DFT results

r2SCAN gives B2 Ba3 F1 Li1 Nb2 O11 in Imm2 a modulus of rigidity (G) of 25 GPa and a modulus of elasticity in tension of 70 GPa.
r2SCAN predicts that Ca3Al3TaSi2O14 (CTAS) in P321 has an rms vibrational amplitude of silicon in the c direction at 298 K of 0.069 Å, an rms displacement of Si perpendicular to c at 298 K of 0.074 Å, an rms vibrational amplitude of oxygen in the c direction at 298 K of 0.085 Å and an rms displacement of O perpendicular to c at 298 K of 0.097 Å.
r2SCAN predicts that O6 Te1 Ti1 Zn1 in P-31c has a B/G ratio of 2.61, a longitudinal sound velocity of 6.26 km s⁻¹, a shear-wave speed c_s of 3.15 km s⁻¹, a v_m of 3.53 km s⁻¹, a T_Debye of 471 K and a κ_L,min of 1.4 W m-1 K-1.
r2SCAN gives Pd1 Si1 Zr1(001) in Pnma (outermost layer Pd, subsurface Si) a work function of 4.2 eV.
r2SCAN gives paraelectric barium aluminate(0001) (outermost layer BaO, subsurface Al, from the bulk band edges) a surface ionization potential (IP) of 5.4 eV.
r2SCAN predicts that MgSeO3 (magnesium selenite) in Pnma has an E_hull of 37 meV per atom, an E_coh of 4.31 eV per atom and a crystallographic density D_x of 4.42 g/cm3.
r2SCAN gives Au1 Mg3 in P-3c1 an unscreened Drude plasma frequency ħω_p of 5.41 eV, a lowest principal unscreened plasma frequency of 4.64 eV, a LSPR quality factor −ε′/ε″ (λ = 633 nm) of 0.65, an α_s (opaque sample) of 28 %, a T_lum (film thickness 10 nm) of 18 % and a mean ε2 over 800–2500 nm (interband only, no Drude term) of 35.
r2SCAN gives C1 Nb6 P2 in P21/c an average volume of niobium atoms by Bader partitioning of 15.3 Å3, an average volume of carbon atoms by Bader partitioning of 10.8 Å3 and an average volume of phosphorus atoms by Bader partitioning of 17.9 Å3.